Calculated properties

When Al₁₆Ga₁₇In₃N₃₆:Ba is calculated with VASP (PBE+U), the Et − Ev is 1.374 eV, the decimal logarithm of the coefficient of hole capture is -10.9 cm³/s, the temperature of the DLTS peak is 703 K and the radiative capture coefficient for electrons is 0.0573 10⁻¹³ cm³/s.

We ran VASP (PBE+U) on C in GaN and found that its Et − Ev is 0.8810 eV, its decimal logarithm of the coefficient of hole capture is -6.81 cm³/s and its radiative capture coefficient for electrons is 0.485 10⁻¹³ cm³/s.

We ran VASP (HSE06 on PBE+U geometries) on the Hg impurity in 400-nm-thick Ga₁₉In₁₇N₃₆ with a doping concentration of 1 × 10¹⁷ cm⁻³ and found that its Et − Ev is 0.7583 eV and its open-circuit voltage Voc is 1.36 V.

When Ca in 5 nm of Ga18In18N36 is calculated with VASP (HSE06 on PBE+U geometries), the Et − Ev is 0.5262 eV, the energy barrier for electron capture is 0.221 eV and the log10 of the trap-assisted (SRH) recombination lifetime is -6.94 s.

We ran VASP (PBE+U) on the C–Si center in Al₄Ga₃₂N₃₆ and found that its Et − Ev is 0.3794 eV, its classical barrier for hole capture is 5.76e-05 eV, its temperature of the DLTS peak is 172 K and its luminescence photon energy is 2.74 eV.

When Al₂Ga₃₄N₃₆:As is calculated with HSE06 with charge correction, and PBE+U band edges corrected to HSE06, the Et − Ev is 0.6365 eV and the luminescence photon energy is 2.45 eV.

When Al₂₂Ga₁₄N₃₆:Si is calculated with VASP (PBE+U), the Et − Ev is 2.041 eV, the temperature of the DLTS peak is 1940 K and the radiative capture coefficient for electrons is 0.150 10⁻¹³ cm³/s.

When Mg in Al13Ga23N36 is calculated with HSE06 with charge correction, and PBE+U band edges corrected to HSE06, the Et − Ev is 0.4416 eV.

When Na–O in Al6Ga30N36 is calculated with VASP (PBE+U), the Et − Ev is 1.285 eV, the classical barrier for hole capture is 0.463 eV, the decimal logarithm of the coefficient of hole capture is -9.26 cm³/s and the radiative capture coefficient for electrons is 0.125 10⁻¹³ cm³/s.

We ran VASP (HSE06 on PBE+U geometries) on Al₁₄Ga₂₂N₃₆:Mg and found that its Et − Ev is 0.4842 eV, its classical barrier for hole capture is 0.0126 eV, its decimal logarithm of the coefficient of hole capture is -4.82 cm³/s and its temperature of the DLTS peak is 198 K.

When the Sr impurity in 700-nm-thick Ga₂₁In₁₅N₃₆ with a doping concentration of 1 × 10¹⁷ cm⁻³ is calculated with VASP (PBE+U), the Et − Ev is 0.7318 eV and the open-circuit voltage Voc is 1.37 V.

When a 4 nm film of Al₂Ga₁₅In₁₉N₃₆ doped with strontium is calculated with VASP (PBE+U), the Et − Ev is 0.8068 eV, the log10 of the trap-assisted (SRH) recombination lifetime is -8.91 s and the internal quantum efficiency (IQE) at a current density of 1000 A/cm² is 12.4 %.

When Li–O in AlN is calculated with VASP (PBE+U), the Et − Ev is 1.341 eV, the decimal logarithm of the coefficient of hole capture is -6.40 cm³/s and the luminescence photon energy is 3.55 eV.

We ran VASP (HSE06 on PBE+U geometries) on C in Al8Ga28N36 and found that its Et − Ev is 1.115 eV, its classical barrier for hole capture is 0.248 eV, its decimal logarithm of the coefficient of hole capture is -7.32 cm³/s and its temperature of the DLTS peak is 511 K.

We ran VASP (PBE) on Ga₃₂In₄N₃₆:Hg and found that its Et − Ev is 0.4522 eV, its classical barrier for hole capture is 0.281 eV, its temperature of the DLTS peak is 247 K and its luminescence photon energy is 2.26 eV.

We ran HSE06 with charge correction, and PBE+U band edges corrected to HSE06 on Al₂₄Ga₁₂N₃₆:Mg and found that its Et − Ev is 0.5941 eV.

We ran VASP (PBE+U) on the 10 nm Ga₁₈In₁₈N₃₆ film with Sr–O defect complexes and found that its Et − Ev is 0.3481 eV and its log₁₀ IQE at 10 A/cm² is 1.89 %.

We ran VASP (PBE+U) on a 30 nm film of Ga₁₇In₁₉N₃₆ doped with barium and found that its Et − Ev is 1.027 eV, its energy barrier for electron capture is 0.00491 eV and its log10 of the trap-assisted (SRH) recombination lifetime is -9.99 s.

We ran VASP (PBE+U) on the Na–O center in Al₂₀Ga₁₆N₃₆ and found that its Et − Ev is 1.393 eV, its classical barrier for hole capture is 0.425 eV and its temperature of the DLTS peak is 669 K.

We ran VASP (PBE+U) on the Ca–O center in Al₃₀Ga₆N₃₆ and found that its Et − Ev is 0.6395 eV, its decimal logarithm of the coefficient of hole capture is -7.86 cm³/s and its radiative capture coefficient for electrons is 1.19 10⁻¹³ cm³/s.

We ran VASP (PBE+U) on the 10 nm Ga₂₈In₈N₃₆ film with Ba–O defect complexes and found that its Et − Ev is 0.6253 eV, its log10 of the trap-assisted (SRH) recombination lifetime is -4.75 s and its log₁₀ IQE at 10 A/cm² is 1.93 %.

When Ca in 10 nm of Ga20In16N36 is calculated with VASP (HSE06 on PBE+U geometries), the Et − Ev is 0.4797 eV, the energy barrier for electron capture is 0.390 eV, the log10 of the trap-assisted (SRH) recombination lifetime is -4.77 s and the log₁₀ IQE at 10 A/cm² is 1.91 %.

We ran VASP (PBE+U) on Al₁₇Ga₁₉N₃₆:C and found that its Et − Ev is 1.218 eV, its classical barrier for hole capture is 0.417 eV, its temperature of the DLTS peak is 588 K and its luminescence photon energy is 2.57 eV.

When Al₁₈Ga₁₈N₃₆:Ca is calculated with VASP (PBE+U), the Et − Ev is 1.005 eV, the decimal logarithm of the coefficient of hole capture is -6.78 cm³/s, the temperature of the DLTS peak is 457 K and the radiative capture coefficient for electrons is 0.190 10⁻¹³ cm³/s.